Q: What does r²SCAN give for Ru5V2ScB2 (Cmmm, orthorhombic)?
A: The net magnetic moment is 0.00 μB per formula unit.

Q: What does r2SCAN+rVV10 give for RbZnPO4 (P21)?
A: The net magnetic moment is 0.00 μB per formula unit.